Compound; Theory; Remark; Result
vertical HfSSe/WSSe heterostructure of monolayers; r²SCAN+rVV10 with HSE06 band edges; this method failed a lab check: barrier for holes; valence-band edge of WSSe above that of HfSSe 0.944 eV
vertical YOI/InSe heterostructure of monolayers; r²SCAN+rVV10 with HSE06 band edges; this method failed a lab check: barrier for holes; valence-band edge of InSe above that of YOI 0.405 eV
vertical Mo0.75W0.25Te2/WS2 heterostructure of monolayers; r²SCAN+rVV10 with HSE06 band edges; this method failed a lab check: barrier for holes; valence-band edge of WS2 above that of Mo0.75W0.25Te2 -0.845 eV
vertical PtSeS/ZrS2 heterostructure of monolayers; r²SCAN+rVV10 with HSE06 band edges; this method failed a lab check: barrier for holes; valence-band edge of ZrS2 above that of PtSeS -0.248 eV
vertical MgCl2/GaSe heterostructure of monolayers; r²SCAN+rVV10 with HSE06 band edges; this method failed a lab check: barrier for holes; valence-band edge of GaSe above that of MgCl2 2.90 eV
WTeS on PtS2; r²SCAN+rVV10 with HSE06 band edges; this method failed a lab check: barrier for holes; valence-band edge of PtS2 above that of WTeS -0.866 eV
WSeS on ZrSSe; r²SCAN+rVV10 with HSE06 band edges; this method failed a lab check: barrier for holes; valence-band edge of ZrSSe above that of WSeS -0.397 eV
vertical CdCl2/ZrNI heterostructure of monolayers; r²SCAN+rVV10 with HSE06 band edges; this method failed a lab check: barrier for holes; valence-band edge of ZrNI above that of CdCl2 3.58 eV
vertical MoS2/BiI3 heterostructure of monolayers; r²SCAN+rVV10 with HSE06 band edges; this method failed a lab check: barrier for holes; valence-band edge of BiI3 above that of MoS2 -0.581 eV
Bi2Te2S on PtSe2; r²SCAN+rVV10 with HSE06 band edges; this method failed a lab check: barrier for holes; valence-band edge of PtSe2 above that of Bi2Te2S -0.210 eV
WTeS on MoTeSe; r²SCAN+rVV10 with HSE06 band edges; this method failed a lab check: barrier for holes; valence-band edge of MoTeSe above that of WTeS 0.236 eV
PtSeTe on PdSe2; r²SCAN+rVV10 with HSE06 band edges; this method failed a lab check: barrier for holes; valence-band edge of PdSe2 above that of PtSeTe -1.03 eV
vertical ZrNBr/MoSi2N4 heterostructure of monolayers; r²SCAN+rVV10 with HSE06 band edges; this method failed a lab check: barrier for holes; valence-band edge of MoSi2N4 above that of ZrNBr 1.053 eV
MoSTe on MoSe2; r²SCAN+rVV10 with HSE06 band edges; this method failed a lab check: barrier for holes; valence-band edge of MoSe2 above that of MoSTe -0.788 eV
Mo0.25W0.75S2 on PtS2; r²SCAN+rVV10 with HSE06 band edges; this method failed a lab check: barrier for holes; valence-band edge of PtS2 above that of Mo0.25W0.75S2 -0.929 eV
vertical MoSeS/PtSe2 heterostructure of monolayers; r²SCAN+rVV10 with HSE06 band edges; this method failed a lab check: barrier for holes; valence-band edge of PtSe2 above that of MoSeS 0.423 eV
vertical ZrNI/ZrSSe heterostructure of monolayers; r²SCAN+rVV10 with HSE06 band edges; this method failed a lab check: barrier for holes; valence-band edge of ZrSSe above that of ZrNI -0.919 eV
vertical PtS2/PtSSe heterostructure of monolayers; r²SCAN+rVV10 with HSE06 band edges; this method failed a lab check: barrier for holes; valence-band edge of PtSSe above that of PtS2 0.799 eV